First-principles data

r2SCAN predicts that Rh9WTi2 in P4/mmm, No. 123 has a unit cell volume (Z = 1) of 167.9 Å³.
PET-MAD-S 1.6 (machine-learned potential) gives PbFCl-type BaFI a unit cell volume (6 atoms) of 175.4 Å³ and a volume per atom of 29.24 Å³.
rev-vdW-DF2 gives TlBrO3 in R3m a unit cell volume (hexagonal axes) of 265.2 Å³ and a number of formula units Z of 3.
r2SCAN predicts that Zn5Fe4 in I4/mmm, No. 139 has a unit cell volume of 231.1 Å³ and a number of formula units Z of 2.
SevenNet-l3i5 (machine-learned potential) predicts that Zn3Ni2V in P4/mmm, No. 123 has a unit cell volume (6 atoms) of 75.84 Å³.
MACE-MPA-0 (machine-learned potential) gives VMoAs2 in P-6m2 a unit cell volume of 127.4 Å³, a number of atoms in the cell of 8 and a volume per atom of 15.92 Å³.
PBEsol predicts that NbTi3Ge4 in Pmmm has a unit cell volume (Z = 1) of 126.2 Å³.
r2SCAN+rVV10 predicts that C12H20N2O2 in C2/c, No. 15 has a unit cell volume of 1123 Å³ and a number of atoms in the cell of 144.
PET-MAD-S 1.6 (machine-learned potential) gives GeSi7 in Amm2, No. 38 a unit cell volume of 327.1 Å³ and a number of formula units Z of 2.
PW91 predicts that HgCdSe2 in P3m1, No. 156 has a unit cell volume (4 atoms) of 118.2 Å³.
r2SCAN+rVV10 gives VO2(OH) in C2 a unit cell volume of 203.8 Å³, a number of atoms in the cell of 20 and a volume per atom of 10.19 Å³.
PET-MAD-S 1.6 (machine-learned potential) gives γ-titanium monohydride in P42/mmc, No. 131 a unit cell volume (4 atoms) of 39.55 Å³.
HSE06 gives MnCa5O6 in C2/m, No. 12 a unit cell volume of 318.7 Å³, a number of atoms in the cell of 24 and a volume per atom of 13.28 Å³.
HSE06 predicts that CdGd3O in R-3m has a unit cell volume (hexagonal axes) of 343.4 Å³ and a number of formula units Z of 3.
PET-MAD-S 1.6 (machine-learned potential) gives ZrTaCSn in P3m1, No. 156 a unit cell volume of 269.4 Å³ and a number of atoms in the cell of 16.
r2SCAN predicts that Co2LaSiC in Cmcm, No. 63 has a unit cell volume of 284.6 Å³, a number of formula units Z of 4 and a volume per atom of 14.23 Å³.